Computed values

compound; space group; method; result
CoPdPtAu; P4mm; DFT (r2SCAN); "cell volume 59.48 Å³; number of formula units Z 1; volume per atom 14.87 Å³"
CaYSe2; No. 123; DFT (r2SCAN); "cell volume 98.80 Å³; number of formula units Z 1"
rock-salt CsCl; Fm-3m; PET-OMat-S+D3(BJ) (machine-learned potential); "cell volume 339.7 Å³; number of formula units Z 4; volume per atom 42.46 Å³"
Ta2WCu; P4/mmm; MACE-MPA-0 (machine-learned potential); "cell volume 64.74 Å³; number of atoms in the cell 4; volume per atom 16.19 Å³"
CsFeSb; P4/nmm; mBEEF; cell volume (Z = 2) 247.9 Å³
ZrIrSi; No. 62; r²SCAN+rVV10; "cell volume 191.2 Å³; number of formula units Z 4; volume per atom 15.93 Å³"
Tl14Mn2O9; No. 143; PBE+U; "cell volume 649.2 Å³; number of formula units Z 1"
BaSrF4; No. 123; DFT (PBE); "cell volume 111.0 Å³; number of atoms in the cell 6"